When interstitial hydrogen in Mg2TeS in P3m1 is calculated with DD-RSH-CAM, the transition level above valence band (+1/-1) is 1.71 eV and the transition level below conduction band (+1/-1) is 1.38 eV.